First-principles data

PBEsol run on rhombohedral Mn2Cr3AlS8 (R-3m, rhombohedral) (remark: other calculations of this phase find no net moment) finished: total spin moment = 1.00 μB per formula unit
PW91 run on FeCo (Pm-3m) finished: total spin moment = 4.44 μB per formula unit
HSE06 run on VCu3 (P63/mmc) (remark: not the ground state) finished: total spin moment = 3.02 μB per formula unit
r2SCAN+U+rVV10 run on orthorhombic MnRhO2(SeO3) (P212121, orthorhombic) (remark: the magnetic order is undecided) finished: total spin moment = 4.0 μB per formula unit